Computed values

1. PdNi₃B₂ in Fmm2, (1 1 0) surface plane, film 5.6 angstroms in thickness: DFT (r2SCAN) (remark: doubtful: the cells may differ in a second way, such as a distortion that only some of them made, so their differences needn't come from the stated change) surface energy per unit area 2.09 J/m²
2. Sc₄CoZn₃ in Im3̄m, (1 1 1) surface plane: DFT (r2SCAN) surface energy per unit area 1.59 J/m²